Computed values

Sr3Mg3Pt5TiO18 (#5)
functional: r2SCAN
formation energy per atom: -1.95 eV per atom

PaGeO4Br (#12)
functional: r²SCAN shifted to the HSE06 gap
index of refraction along b at a wavelength of 589 nm: 2.02
principal refractive index at 589 nm (axis inclined 5° to c): 2.16
refractive index at 589 nm for light polarized almost perpendicular to the bc plane: 2.25

CaRh6Sn3Si (P-6m2)
functional: r2SCAN
Vzz at the Ca nucleus: -1.02 ×10²¹ V/m²
Ca-site field-gradient asymmetry parameter: 0.00
abs(CQ) for Ca: 1.01 MHz
highest NQR transition frequency for Ca: 0.216 MHz
Vzz at the Sn nucleus: 12.8 ×10²¹ V/m²
Sn-site field-gradient asymmetry parameter: 0.62

GaP, potassium interstitial migration, charge state +1
functional: HSE06
3D migration barrier: 1.20 eV

BaCu2As2 (P4/nmm), +3.6% shear strain between [001] and [100]
functional: PET-OMAD-S (machine-learned potential)
wavenumber of the lowest-lying optical phonon at the Brillouin zone centre (negative if imaginary): 41.44 cm-1

Ag4ZnGa5 (C2/m)
functional: r2SCAN
real part of the dielectric constant at a wavelength of 633 nm: -25
Im(ε) at 633 nm: 20

LiAcPuO5 (#15)
functional: r2SCAN
energy above hull (E_hull): 34 meV per atom
crystal binding energy relative to isolated atoms: 5.78 eV per atom
crystal density: 7.48 g/cm3
energy of formation including the spin-orbit interaction: -3.019 eV per atom

HfTiGe4 (Amm2)
functional: r2SCAN
11 component of the elastic stiffness tensor in Voigt notation: 244 GPa
12 component of the elastic stiffness tensor in Voigt notation: 82.3 GPa
13 component of the elastic stiffness tensor in Voigt notation: 70.8 GPa
22 component of the elastic stiffness tensor in Voigt notation: 215 GPa
23 component of the elastic stiffness tensor in Voigt notation: 67.4 GPa
33 component of the elastic stiffness tensor in Voigt notation: 172 GPa

Re2TcO7 (#119)
functional: r2SCAN
crystal density: 7.63 g/cm3
decomposition energy ΔEd (compound minus competing phases): 169 meV per atom
crystal binding energy relative to isolated atoms: 5.66 eV per atom
electronic DOS g(EF): 0.28 per eV per atom

CeMo2SbO9 (#15)
functional: r²SCAN+U
abs(m_spin) on Ce (SOC): 0.93 Bohr magnetons
total ms (with SOC): 0.99 μB per formula unit

rhombohedral PtCoO2(0001) on orthorhombic GeS(100)
functional: r²SCAN+rVV10
minimum atom–atom distance between film and substrate: 2.29 angstrom
interface dipole (ID): 1.51 eV

In3Ga3Se4Te2 (#8), 2D sheet, 2 monolayers
functional: r²SCAN+D3(BJ)
remark: doubtful
surface ionization potential: 5.46 eV